Within r2SCAN meta-GGA, the Pt host with Ge solute at T = 400 K is found to have an E_seg at the most stable site of -1.15 eV and a volume misfit of the solute atom of -0.633 Å3.